Calculated properties

Li7 O6 Os1 (P1) was studied in DFT (r2SCAN), where its unsigned on-site spin magnetic moment (Os, w/ SOC) equals 1.35 Bohr magnetons.
Within r2SCAN+rVV10, Cl4 Cs2 Se1 (I4/mmm) is found to have a theoretical band gap of 2.54 eV.
Within HSE06 + spin-orbit coupling, electrons in Cu2CdSiSeS3 (Cm) is found to have a S at carrier concentration 1e+18 cm⁻³ and T = 900 K of -442 uV/K, a S at carrier concentration 1e+19 cm⁻³ and T = 900 K of -250 uV/K and a S at carrier concentration 1e+20 cm⁻³ and T = 900 K of -101 uV/K.
Cl6 In1 Mg1 V1 (C2) was studied in r2SCAN+U+rVV10, where its on-site magnetic moment m_V equals 1.77 Bohr magnetons.
Fe2IrPd2Pt2 (C2/m) was studied in DFT (r2SCAN), where its intraband plasma frequency equals 3.75 eV, its root-mean-square Fermi velocity equals 3.49 ×10⁵ m/s, its bulk resistivity × electron mean free path equals 14.4 ×10⁻¹⁶ Ω m², its minimum unscreened plasma frequency equals 3.43 eV, its maximum plasma frequency equals 3.99 eV and its best-axis ρλ equals 13.2 ×10⁻¹⁶ Ω m².
ZrTiC (C2/m) was studied in DFT (r2SCAN), where its formation energy equals -0.70 eV atom⁻¹.
Within DFT (r2SCAN), Co2 Pt5 Rh5 (C2/m) is found to have a C<sub>11</sub> of 362 GPa, a C<sub>12</sub> of 200 GPa, a C<sub>13</sub> of 194 GPa, a C<sub>22</sub> of 344 GPa, a C<sub>23</sub> of 181 GPa and a C<sub>33</sub> of 349 GPa.
Within r2SCAN+rVV10, C<sub>20</sub>H<sub>10</sub>F<sub>8</sub>O<sub>4</sub> (P-1) is found to have a CB effective mass m<sub>e</sub>* at 6° from the a* direction of 1.8 m_e and an effective mass of electrons at an angle of 2° to the crystallographic b axis of 8.8 m_e.
Ag1 Ni1 Pt4 (P4/mmm) (spins ferromagnetic) was studied in LAK, where its total magnetic moment per atom equals 0.33 μB per atom.
Within DFT (r2SCAN), Mo2 Nb1 (Fmmm) is found to have an O adsorption energy (r2SCAN) of -2.33 eV.
AgBe3AlO5 (R3m) was studied in DFT (r2SCAN), where its bulk modulus K equals 203 GPa.
Within PET-OMAD-S (machine-learned potential), LaInSi2 (P-3m1) (-1.5% biaxial strain in the (11-20) plane) is found to have an E<sub>strain</sub> of 2.905 meV atom⁻¹ and a half-trace of the in-plane stress tensor (compression negative) of -1.379 GPa.
Sc4PdZnAl2 (R-3m) was studied in DFT (r2SCAN), where its g(E<sub>F</sub>) equals 0.47 per eV per atom.
Co1 Cu1 F6 Zn1 (C2/c) (at 300 K) was studied in r2SCAN+U, where its a-axis κ<sub>ph</sub> within one 100 nm crystallite equals 3.5 W/mK, its intragrain lattice thermal conductivity along b for a grain size of 100 nm equals 2.6 W/mK and its single-grain lattice thermal conductivity κ<sub>l</sub> (c axis, 100 nm grain) equals 2.3 W/mK.
Ba6 Br2 I3 Sb1 (C2/m) was studied in r2SCAN+rVV10, where its magnitude of e²qQ/h at the Br site equals 9.25 MHz and its maximum bromine nuclear quadrupole resonance (NQR) frequency equals 4.65 MHz.
Within HSE06 + spin-orbit coupling, electrons in the conduction band of Sc<sub>2</sub>Se<sub>3</sub> (scandium sesquiselenide) (Fddd) is found to have a S at carrier concentration 1e+18 cm⁻³ and T = 300 K of -507 uV/K, a S at carrier concentration 1e+19 cm⁻³ and T = 300 K of -312 uV/K, a S at carrier concentration 1e+20 cm⁻³ and T = 300 K of -135 uV/K and a S at carrier concentration 1e+21 cm⁻³ and T = 300 K of -30 uV/K.
Within DFT (r2SCAN), strontianite (SrCO3) (Pnma) is found to have a per-axis rms displacement of Sr atoms from equilibrium at 0 K of 0.041 Å, a per-axis rms displacement of C atoms from equilibrium at 0 K of 0.052 Å and a per-axis rms displacement of O atoms from equilibrium at 0 K of 0.063 Å.
Within DFT (r2SCAN), Ag2 Au4 Ra1 (Pnnm) is found to have an average volume per atom of 22.4 Å^3/atom.
Within HSE06@PBE, perovskite LuGaO<sub>3</sub> (Pnma) is found to have a theoretical band gap of 5.55 eV.
Electrons in rock-salt KBr (Fm-3m) was studied in HSE06 + spin-orbit coupling, where its S at carrier concentration 1e+18 cm⁻³ and T = 600 K equals -458 uV/K, its S at carrier concentration 1e+19 cm⁻³ and T = 600 K equals -264 uV/K and its S at carrier concentration 1e+20 cm⁻³ and T = 600 K equals -100 uV/K.
La4 S2 Sb1 Si1 (P2/m) was studied in r2SCAN+rVV10, where its interband ε<sub>2</sub> at 3 eV equals 7.7 and its interband ε<sub>2</sub> at 5 eV equals 6.8.
Sc2Mn2Ge2C (C2/m) was studied in DFT (r2SCAN), where its V<sub>zz</sub>(Sc) equals 1.66 ×10²¹ V/m², its (V<sub>xx</sub> − V<sub>yy</sub>)/V<sub>zz</sub> at the Sc site equals 0.83, its magnitude of e²qQ/h at the Sc site equals 8.83 MHz, its maximum scandium nuclear quadrupole resonance (NQR) frequency equals 1.75 MHz, its V<sub>zz</sub>(Mn) equals -5.00 ×10²¹ V/m² and its (V<sub>xx</sub> − V<sub>yy</sub>)/V<sub>zz</sub> at the Mn site equals 0.15.
Within r2SCAN+rVV10, Al2 La2 Se1 (R-3m) is found to have a bulk modulus K of 67 GPa.
Within DFT (r2SCAN), Ca7GeN6 (Pbcn) is found to have a d<sub>NN</sub>(Ge–N) of 1.88 Å and a d<sub>NN</sub>(Ca–N) of 2.30 Å.